DFT results

Cu₂(SeH)Se (No. 12) was studied in r²SCAN+rVV10, where its mean Bader charge (Cu) equals 0.44 e, its mean Bader charge (H) equals -0.07 e and its mean Bader charge (Se) equals -0.41 e.
Within r²SCAN+rVV10 with HSE06 band edges, ZrS₂ (0001)/Ca₄Sb₂O (001) is found to have a valence offset (film less substrate) of -1.74 eV and a conduction offset (film less substrate) of -1.43 eV.
Within r2SCAN meta-GGA, Sc₁₆OsW₁₅N₄₈ (No. 1) is found to have a computed band gap of 0.43 eV.
Within r²SCAN+U, ScAlV₂O₆ (No. 1) is found to have a bulk over shear modulus of 2.27, a longitudinal sound speed of 8.86 km/s, a transverse sound speed of 4.67 km/s, a mean sound speed of 5.22 km/s, a Debye temperature of 718 K and a minimum lattice thermal conductivity of 2.2 W/(m K).
LaYNi₄Sn₂ (No. 187) was studied in r2SCAN meta-GGA, where its width of hyperbolic range equals 0.00 eV and its mean interband ε2 from 800 to 2500 nm equals 18.
Ba₄AgZn (No. 123) was studied in r²SCAN+rVV10, where its mean Bader charge (Ba) equals 0.73 e, its mean Bader charge (Ag) equals -1.49 e and its mean Bader charge (Zn) equals -1.44 e.
PbBiO(PO₄) (No. 2) was studied in HSE06 hybrid DFT, where its computed band gap equals 4.67 eV.
Cu₂Au₅Ga (No. 139) was studied in r2SCAN meta-GGA, where its plasma frequency equals 6.69 eV, its rms Fermi velocity equals 9.55 ×10⁵ m/s, its resistivity times mean free path equals 11.1 ×10⁻¹⁶ Ω m², its lowest plasma frequency equals 6.53 eV, its highest plasma frequency equals 6.99 eV and its resistivity times mean free path along best axis equals 10.3 ×10⁻¹⁶ Ω m².
ScZrInGa (No. 99) was studied in r2SCAN meta-GGA, where its energy of formation equals -0.55 eV/atom.
SrAuAl (P4/nmm) was studied in r2SCAN meta-GGA, where its field gradient Vzz (Sr) equals 1.45 ×10²¹ V/m², its field gradient's asymmetry (Sr) equals 0.00, its quadrupole coupling size (Sr) equals 10.7 MHz, its highest NQR line (Sr) equals 1.78 MHz, its field gradient Vzz (Al) equals -0.15 ×10²¹ V/m² and its field gradient's asymmetry (Al) equals 0.00.
Within HSE06 hybrid DFT, cadmium substituting for indium (CdIn) in SrIn₂P₂ (No. 166) (site fraction 1/14) is found to have a computed widest gap near the Fermi level of 0.699 eV and a computed gap between filled and empty levels of 0.000 eV.
Within DFT (PBEsol), Nb₃WMo₂ (No. 8) is found to have a lowest optical phonon at the zone centre (negative if imaginary) of 135.0 cm⁻¹.